{"compound": "Ti2BiNaO6", "space_group": "P4mm", "method": "r²SCAN", "remark": "doubtful: it relaxed to a cell whose proportions differ from the given one's by over 8%", "unit cell volume [Å³]": 124.2, "number of atoms in the cell": 10}
{"compound": "Ru5IrNi3", "space_group": "P31m", "method": "PET-OMat-S (machine-learned potential)", "unit cell volume [Å³]": 117.7, "number of atoms in the cell": 9, "volume per atom [Å³]": 13.08}
{"compound": "BiBa4AsO8", "space_group": "Cmmm", "method": "PBEsol", "unit cell volume (Z = 2) [Å³]": 460.1}
{"compound": "NiSi2", "space_group": "C2/m", "method": "PET-OMat-S (machine-learned potential)", "unit cell volume (Z = 4) [Å³]": 158.5}
{"compound": "ReO3Br", "space_group": "Cm", "method": "r2SCAN+rVV10", "cell volume V [Å³]": 183.8, "number of formula units Z": 2}
{"compound": "Mg4SSe3", "space_group": "I-42m", "method": "r²SCAN", "cell volume [Å³]": 405.4, "number of formula units Z": 2, "volume per atom [Å³]": 25.34}
{"compound": "MoNbS4", "space_group": "Cm", "method": "GFN1-xTB (tight binding)", "remark": "doubtful: it relaxed to a cell whose proportions differ from the given one's by over 8%", "cell volume (12 atoms) [Å³]": 197.9}
{"compound": "Co2NiCu", "space_group": "P21/m", "method": "r²SCAN", "volume of the conventional unit cell [Å³]": 87.09, "number of atoms in the cell": 8, "volume per atom [Å³]": 10.89}
{"compound": "BeZnS2", "space_group": "Cm", "method": "r²SCAN", "conventional cell volume (Z = 4) [Å³]": 269.6}
{"compound": "MoNbSSe3", "space_group": "P3m1", "method": "rVV10", "cell volume (6 atoms) [Å³]": 128.2, "volume per atom [Å³]": 21.37}
{"compound": "BiSc8Sb3S4", "space_group": "Fmm2", "method": "PET-OMAD-S (machine-learned potential)", "volume of the unit cell (Z = 4) [Å³]": 1360, "volume per atom [Å³]": 21.25}
{"compound": "AlSrGe", "space_group": "P-6m2", "method": "r²SCAN", "cell volume [Å³]": 76.35, "number of atoms in the cell": 3}
{"compound": "Mo4WTa3N4", "space_group": "P4mm", "method": "PBEsol", "conventional cell volume [Å³]": 144.8, "number of formula units Z": 1}
{"compound": "bcc Mo", "method": "PBEsol", "unit-cell volume [Å³]": 30.66, "number of atoms in the cell": 2, "volume per atom [Å³]": 15.33}
{"compound": "Sr3STeSe", "space_group": "P2/m", "method": "SevenNet-0 (machine-learned potential)", "unit cell volume (Z = 2) [Å³]": 388.8}
{"compound": "Ni7Pd5", "space_group": "C2/m", "method": "r²SCAN", "volume of the unit cell (24 atoms) [Å³]": 303.6}
{"compound": "GaIn3AsN3", "space_group": "Pm", "method": "PBEsol", "unit cell volume [Å³]": 270.0, "number of formula units Z": 2}
{"compound": "β-PbO2", "method": "PBE", "unit cell volume (Z = 2) [Å³]": 88.99}
{"compound": "Ir5Mn2TiC2", "space_group": "P4/mbm", "method": "PBE", "unit-cell volume [Å³]": 264.8, "number of formula units Z": 2, "volume per atom [Å³]": 13.24}
{"compound": "c-BP", "method": "B3LYP", "unit-cell volume (8 atoms) [Å³]": 94.96, "volume per atom [Å³]": 11.87}
{"compound": "W3V", "space_group": "Fm-3m", "method": "PBEsol", "volume of the unit cell (Z = 4) [Å³]": 239.8, "volume per atom [Å³]": 14.99}
{"compound": "Zn2HgCd3TeSe5", "space_group": "Cm", "method": "LDA", "cell volume [Å³]": 637.2, "number of formula units Z": 2}
{"compound": "Mg2GeSiO6", "space_group": "R3", "method": "MACE-MPA-0 (machine-learned potential)", "conventional cell volume (hexagonal axes) [Å³]": 286.5, "number of formula units Z": 3}
{"compound": "Pb2VO8Se2Cl", "space_group": "P21", "method": "r2SCANh", "unit cell volume (Z = 2) [Å³]": 443.0, "volume per atom [Å³]": 15.82}
{"compound": "SiAl2", "space_group": "P-3m1", "method": "PW91", "unit cell volume [Å³]": 47.54, "number of formula units Z": 1}
{"compound": "Ga2Ni4Y2Ca", "space_group": "C2/m", "method": "r²SCAN", "cell volume (Z = 2) [Å³]": 323.1, "volume per atom [Å³]": 17.95}
{"compound": "IrPd6Fe", "space_group": "P4/mmm", "method": "PBEsol", "remark": "doubtful", "unit cell volume (Z = 1) [Å³]": 113.8}
{"compound": "NiPdSi2", "space_group": "Pmc21", "method": "r²SCAN", "unit cell volume (Z = 2) [Å³]": 106.5}
{"compound": "Hg2PF", "space_group": "R3m", "method": "PBEsol", "unit cell volume (hexagonal axes, 12 atoms) [Å³]": 277.3}
{"compound": "Zr2PbBaO6", "space_group": "I4mm", "method": "MACE-MPA-0 (machine-learned potential)", "cell volume V (20 atoms) [Å³]": 306.8, "volume per atom [Å³]": 15.34}
{"compound": "CuFe2Sb", "space_group": "I-42m", "method": "PBE", "volume of the conventional unit cell [Å³]": 483.8, "number of formula units Z": 8}
{"compound": "K3BSe3", "space_group": "P21/m", "method": "r2SCAN+rVV10", "unit cell volume (14 atoms) [Å³]": 406.3}